Q: What does r2SCAN-L give for tetragonal Sc$_2$Zr$_2$FeRuCo$_2$ (space group I4mm, no. 107)?
A: The density of states within about 0.2 eV of the Fermi energy is 0.406 states/eV per atom.

Task: estimate the r2SCAN result for orthorhombic Ni$_5$Si (001) (space group Pmmn, no. 59) (9.8 Å thick).
Answer: density of states within about 0.2 eV of the Fermi energy 0.934 states/eV per atom, degree of spin polarisation around E$_F$ -45.20 % and largest on-site spin moment 0.622 Bohr magnetons

Task: estimate the PBEsol result for tetragonal CoSn$_2$ (space group I4/mcm, no. 140).
Answer: density of states within about 0.2 eV of the Fermi energy 0.491 states/eV per atom, Drude ħω_p (rms average over x, y and z) 4.532 eV, intraband plasma energy for polarisation parallel to the basal plane 4.892 eV, Drude plasma energy ħω_p along the c axis 3.709 eV, directionally averaged resistivity–mean free path product 13.87 10⁻¹⁶ Ω m² and resistivity–mean free path product in the basal plane 12.08 10⁻¹⁶ Ω m²

Task: estimate the v2-sregTM result for K2NiF4-type Sr$_2$RuO$_4$ (001) (19.0 Å thick).
Answer: density of states within about 0.2 eV of the Fermi energy 0.520 states/eV per atom

Task: estimate the PBEsol result for orthorhombic Zr$_2$Co$_2$Ni (space group Immm, no. 71) (under biaxial strain of +0.8% in the (001) plane).
Answer: density of states within about 0.2 eV of the Fermi energy 1.156 states/eV per atom, strain-induced change in total energy 1.249 meV per atom and mean biaxial stress (tension positive) 1.657 GPa

Q: What does HSE06 give for hexagonal Ti$_4$N$_2$PSe (space group P$\bar{6}$m2, no. 187)?
A: The density of states within about 0.2 eV of the Fermi energy is 0.302 states/eV per atom.

Q: What does r2SCAN+SOC give for tetragonal Y$_2$BiO$_2$ (space group I4/mmm, no. 139)?
A: The density of states within about 0.2 eV of the Fermi energy is 0.126 states/eV per atom.

Q: What does WC give for δ-Pd$_2$Al$_3$?
A: The density of states within about 0.2 eV of the Fermi energy is 0.237 states/eV per atom.

Task: estimate the HSE06 result for hexagonal AgCu$_6$Ge (space group P$\bar{6}$m2, no. 187).
Answer: density of states within about 0.2 eV of the Fermi energy 0.231 states/eV per atom

Q: What does r2SCAN+rVV10 give for hexagonal VCrGaC (space group P6$_3$mc, no. 186)?
A: The density of states within about 0.2 eV of the Fermi energy is 0.684 states/eV per atom.

Task: estimate the HSE06 result for tetragonal HfRu$_2$B$_2$ (space group I4/mmm, no. 139).
Answer: density of states within about 0.2 eV of the Fermi energy 0.356 states/eV per atom

Q: What does r2SCAN-L give for rhombohedral Sr$_2$Au$_3$Ge (space group R$\bar{3}$m, no. 166) (under biaxial strain of -1.5% in the (0001) plane)?
A: The density of states within about 0.2 eV of the Fermi energy is 0.435 states/eV per atom, the strain-induced change in total energy is 4.911 meV per atom and the mean biaxial stress (tension positive) is -1.937 GPa.

Task: estimate the PBEsol result for HgScAu2Si2 (space group P-6m2) (+3% biaxial strain in the (0001) plane).
Answer: density of states within about 0.2 eV of the Fermi energy 0.308 states/eV per atom, strain-induced change in total energy 17.86 meV per atom and mean biaxial stress (tension positive) 5.283 GPa

Task: estimate the vdW-DF3-opt1 result for TiP4 (space group C2/m).
Answer: density of states within about 0.2 eV of the Fermi energy 0.461 states/eV per atom

Q: What does TASK give for tetragonal RhPdAs (space group P4/nmm, no. 129) (uniaxial strain ε = +0.8% along [100])?
A: The density of states within about 0.2 eV of the Fermi energy is 0.138 states/eV per atom.

Task: estimate the PBEsol result for tetragonal Fe$_7$Si (100) (space group I4/mmm, no. 139) (3.9 Å thick).
Answer: density of states within about 0.2 eV of the Fermi energy 1.096 states/eV per atom, degree of spin polarisation around E$_F$ -42.70 % and largest on-site spin moment 2.557 Bohr magnetons

Task: estimate the HLE17 result for hexagonal LaRhZn (space group P$\bar{6}$2m, no. 189) (remark: doubtful: the average over energy may be far from the value at the Fermi level itself, and can even change the other way).
Answer: density of states within about 0.2 eV of the Fermi energy 0.712 states/eV per atom

Task: estimate the rMS-RPBEl result for rhombohedral Mg$_2$YPd$_4$Al (space group R$\bar{3}$m, no. 166).
Answer: density of states within about 0.2 eV of the Fermi energy 0.404 states/eV per atom

Task: estimate the LDA result for YCuRh2C (space group P4/mmm).
Answer: density of states within about 0.2 eV of the Fermi energy 0.707 states/eV per atom

Q: What does rMS-RPBEl give for orthorhombic ZrAuAl$_2$ (010) (space group Cmcm, no. 63) (15.3 Å thick)?
A: The density of states within about 0.2 eV of the Fermi energy is 0.601 states/eV per atom.

Q: What does AM05 give for tetragonal Fe$_6$ZnGe (space group P4/mmm, no. 123) (under biaxial strain of +0.8% in the (001) plane)?
A: The density of states within about 0.2 eV of the Fermi energy is 0.499 states/eV per atom, the degree of spin polarisation around E$_F$ is -36.80 % and the largest on-site spin moment is 2.454 Bohr magnetons.

Task: estimate the r2SCAN-L result for Cr2MoFe (space group Fm-3m) (remark: not the ground state).
Answer: density of states within about 0.2 eV of the Fermi energy 1.057 states/eV per atom, degree of spin polarisation around E$_F$ 56.50 % and largest on-site spin moment 0.889 Bohr magnetons

Task: estimate the SCAN result for trigonal Sc$_3$Pt$_2$ (space group P$\bar{3}$m1, no. 164).
Answer: density of states within about 0.2 eV of the Fermi energy 0.496 states/eV per atom

Q: What does HSE12 give for tetragonal LaPt$_2$Ge$_2$ (space group I4/mmm, no. 139)?
A: The density of states within about 0.2 eV of the Fermi energy is 0.416 states/eV per atom.